Calculated properties

compound  space group  theory  lowest Γ-point phonon frequency excluding acoustic modes (imaginary reported as negative) [1/cm]  phonon-limited basal-plane resistivity at 300 K [uOhm cm]  ρc (phonon-limited, 300 K) [uOhm cm]  EPC constant λ  electronic mean free path at T = 300 K [nm]
Ti3TaIn2  P4/mmm  GGA-PBEsol  95.32  24.30  186.2  0.262  5.858